- defect chalcopyrite CdGa2S4 (I-4), element: Cd: r²SCAN, harmonic, at constant volume harmonic heat capacity at 298 K by r2SCAN 156.8 J/(mol K); vs experimental value: heat capacity = 162 J/(mol K) (300 K)
- Mg2CdZn2Te5 (I-4m2): r²SCAN+rVV10, harmonic, at constant volume harmonic heat capacity at 298 K by r2SCAN 238 J/(mol K)
- rock-salt scandium monoselenide (ScSe): r²SCAN+rVV10, harmonic, at constant volume harmonic heat capacity at 298 K by r2SCAN 47.2 J/(mol K)
- calcium titanium oxide CaTi3O7 (Pnma): r²SCAN, harmonic, at constant volume harmonic heat capacity at 298 K by r2SCAN 201 J/(mol K)
- thorium titanium oxide ThTiO4 (I41/a): r²SCAN, harmonic, at constant volume harmonic heat capacity at 298 K by r2SCAN 115.8 J/(mol K)
- distrontium germanide (Sr2Ge) (Fm-3m), element: Ge: r²SCAN, harmonic, at constant volume harmonic heat capacity at 298 K by r2SCAN 73.2 J/(mol K)
- Y5TaN6 (C2/m): r²SCAN, harmonic, at constant volume harmonic heat capacity at 298 K by r2SCAN 244 J/(mol K)
- CsK8Br (P3m1): r²SCAN, harmonic, at constant volume (remark: relaxed again to a volume 8% larger than its try's) harmonic heat capacity at 298 K by r2SCAN 248 J/(mol K)
- nickel zinc silicide Ni4Zn3Si (P4/mmm): r²SCAN, harmonic, at constant volume harmonic heat capacity at 298 K by r2SCAN 184.0 J/(mol K)
- Nd3NiGa10 (Pmmm): r²SCAN, harmonic, at constant volume harmonic heat capacity at 298 K by r2SCAN 333 J/(mol K)
- alumina (Al2O3) (P4/m): r²SCAN, harmonic, at constant volume harmonic heat capacity at 298 K by r2SCAN 80.0 J/(mol K); vs experimental value: Al2O3 (α, R-3c): heat capacity = 79.04 J/(mol K)
- Ta3MoTc3 (Cmmm): r²SCAN, harmonic, at constant volume harmonic heat capacity at 298 K by r2SCAN 163.1 J/(mol K)
- Rh5Sn3 intermetallic (Pbam): r²SCAN, harmonic, at constant volume harmonic heat capacity at 298 K by r2SCAN 191.2 J/(mol K)
- vanadium boride VB3 (C2/m): r²SCAN, harmonic, at constant volume harmonic heat capacity at 298 K by r2SCAN 56.4 J/(mol K)
- barium zirconium oxide Ba6ZrO8 (Fm-3m): r²SCAN, harmonic, at constant volume harmonic heat capacity at 298 K by r2SCAN 336 J/(mol K)
- FeCo4Ga (C2/m): r²SCAN, harmonic, at constant volume harmonic heat capacity at 298 K by r2SCAN 136.8 J/(mol K)
- strontium rhodium oxide Sr2RhO3 (Immm): r²SCAN, harmonic, at constant volume harmonic heat capacity at 298 K by r2SCAN 127.8 J/(mol K)
- zinc indium tin oxide ZnIn2SnO6 (R3): r²SCAN, harmonic, at constant volume harmonic heat capacity at 298 K by r2SCAN 196 J/(mol K)
- LiHoMgWN4 (Pc): r²SCAN, harmonic, at constant volume harmonic heat capacity at 298 K by r2SCAN 145.6 J/(mol K)
- BaZr(BO3)2 (R-3): r²SCAN, harmonic, at constant volume harmonic heat capacity at 298 K by r2SCAN 164 J/(mol K)
- CdIn2SiAs4 (I-42m): r²SCAN, harmonic, at constant volume harmonic heat capacity at 298 K by r2SCAN 185.6 J/(mol K)
- CaNiIn2 intermetallic (Cmcm), element: In: r²SCAN, harmonic, at constant volume harmonic heat capacity at 298 K by r2SCAN 96.4 J/(mol K)
- Sr6ScAl(BO3)6 (R-3), element: Sr: r²SCAN, harmonic, at constant volume harmonic heat capacity at 298 K by r2SCAN 531 J/(mol K)
- MgZrN2 (I41/amd): r²SCAN, harmonic, at constant volume harmonic heat capacity at 298 K by r2SCAN 76.0 J/(mol K)